DFT results

compound  symmetry  functional  result
SrFe₁₂B₆  R3̄m, no. 166  r2SCAN meta-GGA  unit-cell volume (hexagonal axes, Z = 3) 614.5 Å³
MgHfTiO5  C2/m  DFT (PBEsol)  unit-cell volume (32 atoms) 393.9 Å³; volume per atom 12.31 Å³
In2Si2O7  C2/m  MACE-MPA-0 (machine-learned potential)  unit-cell volume 273.7 Å³; number of formula units Z 2
Y₂SiMoO₈  I4̄, no. 82  MACE-MPA-0 (machine-learned potential)  unit-cell volume (24 atoms) 289.3 Å³; volume per atom 12.05 Å³
Zn2Hg2STe3  R3m  r2SCAN meta-GGA  unit-cell volume (hexagonal axes, 24 atoms) 707.5 Å³; volume per atom 29.48 Å³
SrGaPO  P3m1, no. 156  r2SCAN meta-GGA  unit-cell volume 78.66 Å³; number of atoms in the cell 4
PbSn₄SeTe₄  I4mm, no. 107  HSE06 hybrid DFT  unit-cell volume (20 atoms) 641.1 Å³
BaPbTi₂O₆  R3m, no. 160  r2SCAN meta-GGA  unit-cell volume (hexagonal axes, 30 atoms) 383.5 Å³
WCu₃  P4/mmm, no. 123  DFT (PBEsol)  unit-cell volume 50.06 Å³; number of atoms in the cell 4; volume per atom 12.51 Å³
Na₂ZnTiO₄  P2/c, no. 13  r2SCAN meta-GGA  unit-cell volume (16 atoms) 170.1 Å³
Cd₂GeSe₄  I4̄, no. 82  r²SCAN+rVV10  unit-cell volume 369.9 Å³; number of atoms in the cell 14
BeHgS₂  R3m, no. 160  MACE-MPA-0 (machine-learned potential)  unit-cell volume (hexagonal axes, Z = 3) 242.3 Å³